crystal  symmetry  functional  remark  result
Ru2SbAs3  Pm  r2SCAN  signs depend on the cell's orientation  EO coefficient r21 -0.33 pm/V; EO coefficient r31 -0.32 pm/V; EO coefficient r42 -0.22 pm/V; EO coefficient r62 -0.09 pm/V
potassium monophosphide (KP)  P212121  r²SCAN and r²SCAN+rVV10  signs depend on the cell's orientation  EO coefficient r41 0.96 pm/V; EO coefficient r63 0.65 pm/V; EO coefficient r52 0.41 pm/V
langasite-type STGS  -  r2SCAN  signs depend on the cell's orientation  EO coefficient r11 0.35 pm/V; EO coefficient r41 -0.30 pm/V
CTAS (CTAS)  -  r2SCAN  signs depend on the cell's orientation  EO coefficient r11 0.96 pm/V; EO coefficient r41 -0.06 pm/V
SrTeSe2  Pm  r²SCAN and r²SCAN+rVV10  signs depend on the cell's orientation  EO coefficient r62 -5.58 pm/V; EO coefficient r31 5.20 pm/V; EO coefficient r21 4.87 pm/V; EO coefficient r51 -2.88 pm/V
MoTeSe  R3m  r²SCAN and r²SCAN+rVV10  signs depend on the cell's orientation  EO coefficient r33 8.00 pm/V; EO coefficient r51 0.37 pm/V; EO coefficient r13 0.25 pm/V; EO coefficient r22 -0.07 pm/V
indium monosulfide (InS)  R3m  r2SCAN  signs depend on the cell's orientation  EO coefficient r33 20.1 pm/V; EO coefficient r22 -4.80 pm/V; EO coefficient r51 2.88 pm/V; EO coefficient r13 -1.11 pm/V
LuP3O9  Cc  r2SCAN  signs depend on the cell's orientation  EO coefficient r42 -0.81 pm/V; EO coefficient r23 -0.77 pm/V; EO coefficient r33 0.35 pm/V; EO coefficient r11 -0.34 pm/V; EO coefficient r13 0.32 pm/V; EO coefficient r21 -0.18 pm/V
Cd5SeS4  R3m  r²SCAN and r²SCAN+rVV10  signs depend on the cell's orientation  EO coefficient r33 -3.84 pm/V; EO coefficient r22 2.66 pm/V; EO coefficient r13 1.72 pm/V; EO coefficient r51 1.71 pm/V
potassium tetracyanocuprate(I) (K3Cu(CN)4)  R3c  r2SCAN  signs depend on the cell's orientation  EO coefficient r33 1.68 pm/V; EO coefficient r13 -1.51 pm/V; EO coefficient r22 1.19 pm/V; EO coefficient r51 -0.23 pm/V
K2HgSnSe4  I-42m  r²SCAN and r²SCAN+rVV10  signs depend on the cell's orientation  EO coefficient r63 2.03 pm/V; EO coefficient r41 1.71 pm/V
vanadium dioxyfluoride (VO2F)  Cc  r2SCAN  signs depend on the cell's orientation  EO coefficient r33 79.2 pm/V; EO coefficient r31 -49.5 pm/V; EO coefficient r53 -26.0 pm/V; EO coefficient r51 25.6 pm/V; EO coefficient r23 19.4 pm/V; EO coefficient r42 10.8 pm/V